DFT results

Q: What does r2SCAN+rVV10 give for the (101) surface of Sr5As2OS (P4/mmm) (ending in half a plane of Sr2O over Sr, from the bulk band edges)?
A: The surface electron affinity is 0.94 eV.

Q: What does hybrid DFT (HSE06) give for an orthorhombic Br4 Cs2 Zn1(100) slab (#62) (Br-terminated, with Cs beneath, from the bulk band edges)?
A: The surface electron affinity is 1.41 eV.

Task: estimate the DFT (r2SCAN) result for a tetragonal Ge1 P4 Si1 Zn2(101) slab (#82) (Zn-terminated, with P and Ge beneath, from the bulk band edges).
Answer: surface electron affinity 3.53 eV

Q: What does DFT (r2SCAN) give for a monoclinic Al1 O4 Ta1(010) slab (#12) (Al1 O4 Ta1-terminated, with Al1 O4 Ta1 beneath, from the bulk band edges)?
A: The surface electron affinity is 2.64 eV.